compound & symmetry & theory & remark & result \\
\hline
strontium antimonide (SrSb) & Immm & optB88-vdW & - & density of states within about 0.2 eV of the Fermi level 0.283 states/eV per atom; mean Fermi velocity 3.976 10⁵ m/s \\
barium gold phosphide (Ba$_6$AuP$_2$) & C2/m & r2SCAN+rVV10 & - & density 4.15 g/cm³ \\
YCo2Sb2 & P4/nmm & r2SCAN & - & energy of formation -0.39 eV per atom \\
scandium molybdenum carbide (Sc$_2$Mo$_2$C$_3$) & C2/m & r2SCAN & metallic, and in good metals electrons carry most of the heat & bulk over shear modulus 1.43; longitudinal sound speed 7.48 km/s; transverse sound speed 4.50 km/s; mean sound speed 4.98 km/s; Debye temperature 631 K; minimum lattice thermal conductivity 1.7 W/(m K) \\